AgAlS2 in P-4m2 / HSE / conventional cell volume 85.40 Å³ / number of atoms in the cell 4